First-principles data

[PBEsol] LuAu4In in Cmmm: cell volume = 224.9 Å³, number of formula units Z = 2
[r2SCAN+U+rVV10] Tl23Cu7AuTcBr48 in P-1: cell volume = 2402 Å³, number of formula units Z = 1
[MACE-MPA-0 (machine-learned potential)] LiAgO in R3m: unit cell volume (hexagonal axes, 36 atoms) = 450.5 Å³
[r²SCAN] SnSiSe4 in F-43m: unit cell volume (24 atoms) = 1430 Å³
[PBE] K3Cu3Th2S7 in Cmcm: cell volume (60 atoms) = 1454 Å³, volume per atom = 24.23 Å³
[r2SCAN+rVV10] Cr2MoSe4Te2 in P3m1 (remark: not the ground state; doubtful): conventional cell volume (9 atoms) = 195.3 Å³
[r²SCAN] SnPO3F in P1: conventional cell volume = 203.2 Å³, number of atoms in the cell = 12
[HSEsol] spinel CdCr2Se4: unit cell volume (56 atoms) = 1223 Å³, volume per atom = 21.84 Å³
[vdW-DF3-opt1] PtZn2 in P-3m1: volume of the unit cell (Z = 1) = 43.32 Å³
[PBEsol] B2 ScRu in Pm-3m: unit cell volume (Z = 1) = 31.83 Å³
[rev-vdW-DF2] CaSi2H4I2 in P3m1: unit cell volume (Z = 1) = 207.5 Å³, volume per atom = 23.06 Å³
[PBE] NaCuH2Se2 in Pccm: volume of the conventional unit cell = 245.1 Å³, number of formula units Z = 2
[PET-OMat-S (machine-learned potential)] PrRhNiSnSb in P4/nmm: unit cell volume (Z = 2) = 206.0 Å³
[r²SCAN] KIn3Sn in P4/nmm: unit cell volume (Z = 2) = 309.6 Å³, volume per atom = 30.96 Å³
[rVV10] olivine-type LiNiPO4: unit cell volume (Z = 4) = 281.7 Å³
[r²SCAN] Pd6Ge2Si in P-6: cell volume V (Z = 1) = 133.3 Å³
[r²SCAN] Sr3HgIn in Cmcm: unit cell volume = 743.2 Å³, number of formula units Z = 4
[r²SCAN] Pa2U2Se7 in Imm2: volume of the conventional unit cell (22 atoms) = 555.9 Å³
[PET-MAD-S 1.6 (machine-learned potential)] LuF3 in Pm-3m: unit cell volume (4 atoms) = 76.70 Å³
[AM05] Cs2ZnSbH in P21/m: unit-cell volume (Z = 2) = 355.4 Å³
[vdW-DF-cx] Ir2Ni in I4/mmm: volume of the unit cell (Z = 2) = 78.00 Å³
[LDA] double perovskite Cs2AgInBr6: unit cell volume (Z = 4) = 1232 Å³
[HISS+SOC] ScZrNi2 in P4/mmm: conventional cell volume (Z = 1) = 64.74 Å³, volume per atom = 16.19 Å³
[PBE] La3Mo2N3O4 in Immm: unit-cell volume = 330.7 Å³, number of formula units Z = 2